Simulation summary

With r2SCAN+rVV10, we obtain for a-Ga20Ge14Si16S50 (remark: a learned potential made the glass; its conductivities tend to be high) a Cahill-Pohl minimum thermal conductivity at room temperature of 0.54 W/(m·K), a high-temperature limit of the Cahill-Pohl minimum thermal conductivity of 0.57 W/(m·K), a longitudinal sound velocity of 3.95 km s⁻¹ and a transverse speed of sound of 2.25 km s⁻¹.